{"formula": "Ag4Ba2Sb3As", "sg": "P-4m2", "xc": "r2SCAN+rVV10", "convex hull distance ΔE_hull [meV atom⁻¹]": 23, "cohesion energy [eV/atom]": 3.42, "electronic DOS g(E_F) [per eV per atom]": 0.37, "unenhanced Sommerfeld coefficient γ [mJ/(mol K²)]": 8.7, "theoretical density [g/cc]": 7.35, "formation enthalpy with spin-orbit coupling [eV/atom]": -0.567}
{"formula": "BiSr3O3Cl3", "sg": "Pnma", "xc": "r²SCAN", "constant-volume heat capacity at 50 K [J/(mol K)]": 76, "constant-volume heat capacity at 100 K [J/(mol K)]": 146, "constant-volume heat capacity at 200 K [J/(mol K)]": 202, "constant-volume heat capacity at 298 K [J/(mol K)]": 224, "constant-volume heat capacity at 600 K [J/(mol K)]": 242, "constant-volume heat capacity at 1000 K [J/(mol K)]": 247}
{"formula": "Ba2SrSb2", "sg": "P-3m1", "xc": "r2SCAN+rVV10", "vib. entropy (50 K) [J/(mol K)]": 53.5, "vib. entropy (100 K) [J/(mol K)]": 120.0, "vib. entropy (200 K) [J/(mol K)]": 200.5, "vib. entropy (298 K) [J/(mol K)]": 249.0, "vib. entropy (600 K) [J/(mol K)]": 335.5, "vib. entropy (1000 K) [J/(mol K)]": 399.0}
{"formula": "NiTiAs", "sg": "Pnma", "xc": "r²SCAN", "convex hull distance ΔE_hull [meV atom⁻¹]": 0.0, "cohesion energy [eV/atom]": 4.89, "electronic DOS g(E_F) [per eV per atom]": 0.65, "unenhanced Sommerfeld coefficient γ [mJ/(mol K²)]": 4.62, "theoretical density [g/cc]": 7.38}
{"formula": "Ru6Zr2C", "sg": "Fm-3m", "xc": "r²SCAN", "convex hull distance ΔE_hull [meV atom⁻¹]": 44, "cohesion energy [eV/atom]": 6.65, "electronic DOS g(E_F) [per eV per atom]": 0.69, "unenhanced Sommerfeld coefficient γ [mJ/(mol K²)]": 14.58, "theoretical density [g/cc]": 10.44}
{"formula": "Mg3Au4In4", "sg": "Immm", "xc": "r²SCAN", "convex hull distance ΔE_hull [meV atom⁻¹]": 87, "cohesion energy [eV/atom]": 2.95, "electronic DOS g(E_F) [per eV per atom]": 0.34, "unenhanced Sommerfeld coefficient γ [mJ/(mol K²)]": 8.8, "theoretical density [g/cc]": 9.64, "formation enthalpy with spin-orbit coupling [eV/atom]": -0.376}
{"formula": "AuVTi2", "sg": "P4/mmm", "xc": "r²SCAN", "convex hull distance ΔE_hull [meV atom⁻¹]": 40, "cohesion energy [eV/atom]": 4.64, "electronic DOS g(E_F) [per eV per atom]": 0.81, "unenhanced Sommerfeld coefficient γ [mJ/(mol K²)]": 7.68, "theoretical density [g/cc]": 8.83, "formation enthalpy with spin-orbit coupling [eV/atom]": -0.303}
{"formula": "PdMoHf2", "sg": "Fm-3m", "xc": "PET-OMAD-S (machine-learned potential)", "lowest Γ-point phonon frequency excluding acoustic modes (imaginary reported as negative) [1/cm]": 139.3, "mean linear expansion coefficient α at 300 K [ppm/°C]": 8.437, "mode-averaged Grüneisen parameter at T = 300 K": 1.776, "Cp (300 K) [J/(mol K)]": 97.48, "S(298.15 K) [J/(mol K)]": 150.56}
{"formula": "ZnMg2Ba3", "sg": "P4/mmm", "xc": "r²SCAN", "convex hull distance ΔE_hull [meV atom⁻¹]": 40, "cohesion energy [eV/atom]": 1.92, "electronic DOS g(E_F) [per eV per atom]": 0.77, "unenhanced Sommerfeld coefficient γ [mJ/(mol K²)]": 10.80, "theoretical density [g/cc]": 3.73}
{"formula": "Zn3PdRh2", "sg": "P4/mmm", "xc": "PBEsol+DMFT", "electronic heat capacity coefficient [mJ/(mol K²)]": 6.036}
{"formula": "In2Ni", "sg": "Fm-3m", "case": "(001)-plane biaxial strain: -1%", "xc": "PBEsol+DMFT", "electronic heat capacity coefficient [mJ/(mol K²)]": 3.438}
{"formula": "Mo3Co", "sg": "Pm-3n", "xc": "PBEsol+DMFT", "electronic heat capacity coefficient [mJ/(mol K²)]": 19.252}
{"formula": "melilite-type strontium zinc silicate (Sr2ZnSi2O7)", "xc": "r²SCAN", "vib. entropy (50 K) [J/(mol K)]": 18, "vib. entropy (100 K) [J/(mol K)]": 65, "vib. entropy (200 K) [J/(mol K)]": 158, "vib. entropy (298 K) [J/(mol K)]": 236, "vib. entropy (600 K) [J/(mol K)]": 406, "vib. entropy (1000 K) [J/(mol K)]": 548}
{"formula": "Cu11Co", "sg": "C2/m", "xc": "PBEsol+DMFT", "electronic heat capacity coefficient [mJ/(mol K²)]": 40.90}
{"formula": "Co2TaMg", "sg": "Fm-3m", "case": "same cell size and shape as MgTaRu2", "xc": "PBEsol+DMFT", "electronic heat capacity coefficient [mJ/(mol K²)]": 23.952}
{"formula": "SnTl4Se3", "sg": "I4/mcm", "experimental value": "SnTl4Se3 (P4/ncc): density = 8.25 g/cm³ (directly measured)", "xc": "r2SCAN+rVV10", "convex hull distance ΔE_hull [meV atom⁻¹]": 35, "cohesion energy [eV/atom]": 3.03, "electronic DOS g(E_F) [per eV per atom]": 0.004, "unenhanced Sommerfeld coefficient γ [mJ/(mol K²)]": 0.08, "theoretical density [g/cc]": 8.77, "formation enthalpy with spin-orbit coupling [eV/atom]": -0.355}
{"formula": "MoV12Si3", "sg": "Pmmm", "xc": "r²SCAN", "convex hull distance ΔE_hull [meV atom⁻¹]": 25, "cohesion energy [eV/atom]": 5.11, "electronic DOS g(E_F) [per eV per atom]": 0.89, "unenhanced Sommerfeld coefficient γ [mJ/(mol K²)]": 33.4, "theoretical density [g/cc]": 6.29}
{"formula": "InZrCu2", "sg": "P63/mmc", "xc": "r²SCAN", "convex hull distance ΔE_hull [meV atom⁻¹]": 0.0, "cohesion energy [eV/atom]": 4.25, "electronic DOS g(E_F) [per eV per atom]": 0.35, "unenhanced Sommerfeld coefficient γ [mJ/(mol K²)]": 3.32, "theoretical density [g/cc]": 8.29}
{"formula": "ordered In0.8Al0.2As", "sg": "I-4m2", "xc": "GGA-PBEsol", "lowest Γ-point phonon frequency excluding acoustic modes (imaginary reported as negative) [1/cm]": 37.93, "mean linear expansion coefficient α at 300 K [ppm/°C]": 3.968, "mode-averaged Grüneisen parameter at T = 300 K": 0.484, "Cp (300 K) [J/(mol K)]": 47.04, "S(298.15 K) [J/(mol K)]": 75.26}
{"formula": "Rh3InSr2O8", "sg": "R3m", "xc": "r²SCAN", "constant-volume heat capacity at 50 K [J/(mol K)]": 46, "constant-volume heat capacity at 100 K [J/(mol K)]": 111, "constant-volume heat capacity at 200 K [J/(mol K)]": 216, "constant-volume heat capacity at 298 K [J/(mol K)]": 273, "constant-volume heat capacity at 600 K [J/(mol K)]": 326, "constant-volume heat capacity at 1000 K [J/(mol K)]": 340}
{"formula": "TiAl3-type Ga3Ta", "xc": "r²SCAN", "convex hull distance ΔE_hull [meV atom⁻¹]": 5, "cohesion energy [eV/atom]": 4.32, "electronic DOS g(E_F) [per eV per atom]": 0.16, "unenhanced Sommerfeld coefficient γ [mJ/(mol K²)]": 1.52, "theoretical density [g/cc]": 10.41, "formation enthalpy with spin-orbit coupling [eV/atom]": -0.199}
{"formula": "Ni7Ti3", "sg": "P-1", "xc": "r²SCAN", "convex hull distance ΔE_hull [meV atom⁻¹]": 42, "cohesion energy [eV/atom]": 5.07, "electronic DOS g(E_F) [per eV per atom]": 0.71, "unenhanced Sommerfeld coefficient γ [mJ/(mol K²)]": 16.7, "theoretical density [g/cc]": 7.74}
{"formula": "Hg2Sr3P4", "sg": "C2/m", "xc": "r2SCAN+rVV10", "convex hull distance ΔE_hull [meV atom⁻¹]": 36, "cohesion energy [eV/atom]": 3.26, "electronic DOS g(E_F) [per eV per atom]": 0.05, "unenhanced Sommerfeld coefficient γ [mJ/(mol K²)]": 1.17, "theoretical density [g/cc]": 5.95, "formation enthalpy with spin-orbit coupling [eV/atom]": -0.883}
{"formula": "Y6N5", "sg": "C2/m", "xc": "r²SCAN", "vib. entropy (50 K) [J/(mol K)]": 11, "vib. entropy (100 K) [J/(mol K)]": 56, "vib. entropy (200 K) [J/(mol K)]": 161, "vib. entropy (298 K) [J/(mol K)]": 248, "vib. entropy (600 K) [J/(mol K)]": 422, "vib. entropy (1000 K) [J/(mol K)]": 559}
{"formula": "ErCo4B4", "sg": "P42/nmc", "xc": "r²SCAN", "convex hull distance ΔE_hull [meV atom⁻¹]": 0.0, "electronic DOS g(E_F) [per eV per atom]": 0.34, "unenhanced Sommerfeld coefficient γ [mJ/(mol K²)]": 7.29, "theoretical density [g/cc]": 8.68, "net magnetisation without the 4f contribution [μB per formula unit]": 0.00}
{"formula": "Ca3Al3NbSi2O14", "sg": "P321", "xc": "r²SCAN", "vib. entropy (50 K) [J/(mol K)]": 21, "vib. entropy (100 K) [J/(mol K)]": 87, "vib. entropy (200 K) [J/(mol K)]": 244, "vib. entropy (298 K) [J/(mol K)]": 382, "vib. entropy (600 K) [J/(mol K)]": 702, "vib. entropy (1000 K) [J/(mol K)]": 973}
{"formula": "Fe4MoTa", "sg": "P-3m1", "xc": "PBEsol+DMFT", "electronic heat capacity coefficient [mJ/(mol K²)]": 43.212}
{"formula": "Ga3Co2La", "sg": "Cmcm", "xc": "r²SCAN", "convex hull distance ΔE_hull [meV atom⁻¹]": 32, "cohesion energy [eV/atom]": 4.09, "electronic DOS g(E_F) [per eV per atom]": 0.31, "unenhanced Sommerfeld coefficient γ [mJ/(mol K²)]": 4.44, "theoretical density [g/cc]": 7.66}
{"formula": "MnCrSnO6", "sg": "P42nm", "xc": "r2SCAN+U", "vib. entropy (50 K) [J/(mol K)]": 3.6, "vib. entropy (100 K) [J/(mol K)]": 23.4, "vib. entropy (200 K) [J/(mol K)]": 80.1, "vib. entropy (298 K) [J/(mol K)]": 136.8, "vib. entropy (600 K) [J/(mol K)]": 266.4, "vib. entropy (1000 K) [J/(mol K)]": 374.4}
{"formula": "La3B2", "sg": "P4/mbm", "xc": "PET-OMat, harmonic, at constant volume, on a structure that the potential relaxed and DFT didn't", "MLIP harmonic C_V(298 K) [J/(mol K)]": 101.5}
{"formula": "GeO2 (germanium oxide)", "sg": "C2/m", "experimental value": "GeO2 (phase not stated): standard entropy = 13.21 cal/(mol K) (298 K)", "xc": "r2SCAN, harmonic", "ω_upper/ω_lower of the lowest phonon gap (r2SCAN, 1 if none)": 1, "phonon zero-point energy computed with the r2SCAN functional [meV atom⁻¹]": 83.3, "harmonic vibrational entropy at 298 K from r2SCAN [J/(mol K)]": 41.4}
{"formula": "Al2CuCo", "sg": "Fm-3m", "case": "(110) slab, t_film = 4.1 Å", "xc": "PBEsol+DMFT", "electronic heat capacity coefficient [mJ/(mol K²)]": 12.776}